First-principles data

1. BaRhF5 in P212121, temperature: 600 K: DFT-r2SCAN lattice thermal conductivity along the a axis within a single 100 nm grain 0.80 W m⁻¹ K⁻¹, intragranular κ_lat along the b axis (grain size 100 nm) 0.80 W m⁻¹ K⁻¹, intragranular κ_lat along the c axis (grain size 100 nm) 0.88 W m⁻¹ K⁻¹
2. strontium metatantalate (SrTa2O6) in C2/m, temperature: 600 K: DFT-r2SCAN lattice thermal conductivity along the a axis within a single 100 nm grain 2.2 W m⁻¹ K⁻¹, intragranular κ_lat along the b axis (grain size 100 nm) 4.3 W m⁻¹ K⁻¹, intragranular κ_lat along the c axis (grain size 100 nm) 1.7 W m⁻¹ K⁻¹
3. NiPt(BO3)2 in R-3, temperature: 600 K: r2SCAN+U lattice thermal conductivity along the a axis within a single 100 nm grain 10 W m⁻¹ K⁻¹, intragranular κ_lat along the b axis (grain size 100 nm) 10 W m⁻¹ K⁻¹, intragranular κ_lat along the c axis (grain size 100 nm) 5.7 W m⁻¹ K⁻¹
4. Mg2In2Se5 in P-3m1, at 300 K: r2SCAN+rVV10 lattice thermal conductivity along the a axis within a single 100 nm grain 3.5 W m⁻¹ K⁻¹, intragranular κ_lat along the b axis (grain size 100 nm) 3.5 W m⁻¹ K⁻¹, intragranular κ_lat along the c axis (grain size 100 nm) 0.56 W m⁻¹ K⁻¹
5. BaPdO3 in P63cm, temperature: 600 K: DFT-r2SCAN lattice thermal conductivity along the a axis within a single 100 nm grain 1.1 W m⁻¹ K⁻¹, intragranular κ_lat along the b axis (grain size 100 nm) 1.1 W m⁻¹ K⁻¹, intragranular κ_lat along the c axis (grain size 100 nm) 12 W m⁻¹ K⁻¹
6. Ag2GaAlO4 in P-3m1, temperature: 300 K: DFT-r2SCAN lattice thermal conductivity along the a axis within a single 100 nm grain 20 W m⁻¹ K⁻¹, intragranular κ_lat along the b axis (grain size 100 nm) 20 W m⁻¹ K⁻¹, intragranular κ_lat along the c axis (grain size 100 nm) 13 W m⁻¹ K⁻¹
7. Ruddlesden–Popper Ba3Sn2O7, temperature: 300 K: DFT-r2SCAN lattice thermal conductivity along the a axis within a single 100 nm grain 4.4 W m⁻¹ K⁻¹, intragranular κ_lat along the b axis (grain size 100 nm) 4.4 W m⁻¹ K⁻¹, intragranular κ_lat along the c axis (grain size 100 nm) 1.8 W m⁻¹ K⁻¹
8. lanthanum orthotantalate (LaTaO4) in C2/c, temperature: 300 K: DFT-r2SCAN lattice thermal conductivity along the a axis within a single 100 nm grain 3.2 W m⁻¹ K⁻¹, intragranular κ_lat along the b axis (grain size 100 nm) 2.4 W m⁻¹ K⁻¹, intragranular κ_lat along the c axis (grain size 100 nm) 3.4 W m⁻¹ K⁻¹
9. Nd2TiO5 in Pnma, at 600 K: DFT-r2SCAN lattice thermal conductivity along the a axis within a single 100 nm grain 1.8 W m⁻¹ K⁻¹, intragranular κ_lat along the b axis (grain size 100 nm) 3.4 W m⁻¹ K⁻¹, intragranular κ_lat along the c axis (grain size 100 nm) 1.8 W m⁻¹ K⁻¹
10. Rb2TiO3 in Cmce, at 300 K: DFT-r2SCAN lattice thermal conductivity along the a axis within a single 100 nm grain 1.7 W m⁻¹ K⁻¹, intragranular κ_lat along the b axis (grain size 100 nm) 0.74 W m⁻¹ K⁻¹, intragranular κ_lat along the c axis (grain size 100 nm) 0.81 W m⁻¹ K⁻¹
11. Ac2SiI2 in R-3m, temperature: 600 K: r2SCAN+rVV10 lattice thermal conductivity along the a axis within a single 100 nm grain 1.4 W m⁻¹ K⁻¹, intragranular κ_lat along the b axis (grain size 100 nm) 1.4 W m⁻¹ K⁻¹, intragranular κ_lat along the c axis (grain size 100 nm) 0.25 W m⁻¹ K⁻¹
12. Na2MnCr2Se6 in C2/m, temperature: 300 K: DFT-r2SCAN lattice thermal conductivity along the a axis within a single 100 nm grain 3.8 W m⁻¹ K⁻¹, intragranular κ_lat along the b axis (grain size 100 nm) 3.3 W m⁻¹ K⁻¹, intragranular κ_lat along the c axis (grain size 100 nm) 1.1 W m⁻¹ K⁻¹
13. Cr2Se3S in P3m1, temperature: 300 K: r2SCAN+rVV10 lattice thermal conductivity along the a axis within a single 100 nm grain 20 W m⁻¹ K⁻¹, intragranular κ_lat along the b axis (grain size 100 nm) 20 W m⁻¹ K⁻¹, intragranular κ_lat along the c axis (grain size 100 nm) 0.54 W m⁻¹ K⁻¹
14. PbMnO(BO3) in Pnma, temperature: 300 K: r2SCAN+U lattice thermal conductivity along the a axis within a single 100 nm grain 1.4 W m⁻¹ K⁻¹, intragranular κ_lat along the b axis (grain size 100 nm) 2.6 W m⁻¹ K⁻¹, intragranular κ_lat along the c axis (grain size 100 nm) 2.0 W m⁻¹ K⁻¹
15. Y2WO6 in P2/c, at 600 K: DFT-r2SCAN lattice thermal conductivity along the a axis within a single 100 nm grain 2.2 W m⁻¹ K⁻¹, intragranular κ_lat along the b axis (grain size 100 nm) 2.5 W m⁻¹ K⁻¹, intragranular κ_lat along the c axis (grain size 100 nm) 2.1 W m⁻¹ K⁻¹
16. LaFeAsO in P4/nmm, at 600 K: DFT-r2SCAN lattice thermal conductivity along the a axis within a single 100 nm grain 4.9 W m⁻¹ K⁻¹, intragranular κ_lat along the b axis (grain size 100 nm) 4.9 W m⁻¹ K⁻¹, intragranular κ_lat along the c axis (grain size 100 nm) 1.6 W m⁻¹ K⁻¹
17. FeCrTeO6 in P42nm, temperature: 300 K: r2SCAN+U lattice thermal conductivity along the a axis within a single 100 nm grain 12 W m⁻¹ K⁻¹, intragranular κ_lat along the b axis (grain size 100 nm) 12 W m⁻¹ K⁻¹, intragranular κ_lat along the c axis (grain size 100 nm) 12 W m⁻¹ K⁻¹
18. inverse spinel nickel(II) aluminate in P4122, temperature: 600 K: r2SCAN+U lattice thermal conductivity along the a axis within a single 100 nm grain 8.0 W m⁻¹ K⁻¹, intragranular κ_lat along the b axis (grain size 100 nm) 8.0 W m⁻¹ K⁻¹, intragranular κ_lat along the c axis (grain size 100 nm) 8.6 W m⁻¹ K⁻¹
19. Ba4CaSe5 in R-3m, temperature: 600 K: r2SCAN+rVV10 lattice thermal conductivity along the a axis within a single 100 nm grain 1.6 W m⁻¹ K⁻¹, intragranular κ_lat along the b axis (grain size 100 nm) 1.6 W m⁻¹ K⁻¹, intragranular κ_lat along the c axis (grain size 100 nm) 1.3 W m⁻¹ K⁻¹
20. Cu2GaAlO4 in P-3m1, temperature: 300 K: DFT-r2SCAN lattice thermal conductivity along the a axis within a single 100 nm grain 17 W m⁻¹ K⁻¹, intragranular κ_lat along the b axis (grain size 100 nm) 17 W m⁻¹ K⁻¹, intragranular κ_lat along the c axis (grain size 100 nm) 18 W m⁻¹ K⁻¹
21. CuBe2GaSe4 in I-42m, temperature: 600 K: DFT-r2SCAN lattice thermal conductivity along the a axis within a single 100 nm grain 4.6 W m⁻¹ K⁻¹, intragranular κ_lat along the b axis (grain size 100 nm) 4.6 W m⁻¹ K⁻¹, intragranular κ_lat along the c axis (grain size 100 nm) 3.3 W m⁻¹ K⁻¹
22. Ta2Te3 in C2/m, temperature: 600 K: r2SCAN+rVV10 (remark: metallic, and in good metals electrons carry most of the heat; by r2SCAN, their part is 3.4 W/(m K) at 300 K; the lattice part leaves out scattering by electrons, so may be too high) lattice thermal conductivity along the a axis within a single 100 nm grain 0.29 W m⁻¹ K⁻¹, intragranular κ_lat along the b axis (grain size 100 nm) 3.0 W m⁻¹ K⁻¹, intragranular κ_lat along the c axis (grain size 100 nm) 1.2 W m⁻¹ K⁻¹
23. TiV2Se4 in C2/m, at 300 K: DFT-r2SCAN lattice thermal conductivity along the a axis within a single 100 nm grain 3.4 W m⁻¹ K⁻¹, intragranular κ_lat along the b axis (grain size 100 nm) 4.9 W m⁻¹ K⁻¹, intragranular κ_lat along the c axis (grain size 100 nm) 3.0 W m⁻¹ K⁻¹
24. Ba2Ni3O8 in C2/m, at 600 K: r2SCAN+U lattice thermal conductivity along the a axis within a single 100 nm grain 2.5 W m⁻¹ K⁻¹, intragranular κ_lat along the b axis (grain size 100 nm) 3.5 W m⁻¹ K⁻¹, intragranular κ_lat along the c axis (grain size 100 nm) 4.4 W m⁻¹ K⁻¹
25. palladium(IV) oxide (PdO2) in P63mc, temperature: 300 K: r2SCAN+rVV10 lattice thermal conductivity along the a axis within a single 100 nm grain 100 W m⁻¹ K⁻¹, intragranular κ_lat along the b axis (grain size 100 nm) 100 W m⁻¹ K⁻¹, intragranular κ_lat along the c axis (grain size 100 nm) 2.4 W m⁻¹ K⁻¹
26. MnPt3O6 in Cmmm, temperature: 300 K: r2SCAN+U lattice thermal conductivity along the a axis within a single 100 nm grain 12 W m⁻¹ K⁻¹, intragranular κ_lat along the b axis (grain size 100 nm) 10 W m⁻¹ K⁻¹, intragranular κ_lat along the c axis (grain size 100 nm) 20 W m⁻¹ K⁻¹
27. Cs2RbMn2F7 in I4/mmm, temperature: 300 K: r2SCAN+U lattice thermal conductivity along the a axis within a single 100 nm grain 1.6 W m⁻¹ K⁻¹, intragranular κ_lat along the b axis (grain size 100 nm) 1.6 W m⁻¹ K⁻¹, intragranular κ_lat along the c axis (grain size 100 nm) 0.69 W m⁻¹ K⁻¹
28. SrMgSi in Pnma, temperature: 300 K: DFT-r2SCAN lattice thermal conductivity along the a axis within a single 100 nm grain 2.3 W m⁻¹ K⁻¹, intragranular κ_lat along the b axis (grain size 100 nm) 2.9 W m⁻¹ K⁻¹, intragranular κ_lat along the c axis (grain size 100 nm) 2.0 W m⁻¹ K⁻¹
29. ZnSnAsP in R3m, temperature: 300 K: DFT-r2SCAN lattice thermal conductivity along the a axis within a single 100 nm grain 9.2 W m⁻¹ K⁻¹, intragranular κ_lat along the b axis (grain size 100 nm) 9.2 W m⁻¹ K⁻¹, intragranular κ_lat along the c axis (grain size 100 nm) 3.9 W m⁻¹ K⁻¹
30. MnCrGeO6 in P42nm, at 600 K: r2SCAN+U lattice thermal conductivity along the a axis within a single 100 nm grain 7.9 W m⁻¹ K⁻¹, intragranular κ_lat along the b axis (grain size 100 nm) 7.9 W m⁻¹ K⁻¹, intragranular κ_lat along the c axis (grain size 100 nm) 9.1 W m⁻¹ K⁻¹
31. monoclinic CuMnO2, temperature: 600 K: r2SCAN+U lattice thermal conductivity along the a axis within a single 100 nm grain 3.0 W m⁻¹ K⁻¹, intragranular κ_lat along the b axis (grain size 100 nm) 8.2 W m⁻¹ K⁻¹, intragranular κ_lat along the c axis (grain size 100 nm) 8.3 W m⁻¹ K⁻¹
32. K6CuSi2O8 in P-1, temperature: 300 K: DFT-r2SCAN lattice thermal conductivity along the a axis within a single 100 nm grain 1.0 W m⁻¹ K⁻¹, intragranular κ_lat along the b axis (grain size 100 nm) 1.0 W m⁻¹ K⁻¹, intragranular κ_lat along the c axis (grain size 100 nm) 1.3 W m⁻¹ K⁻¹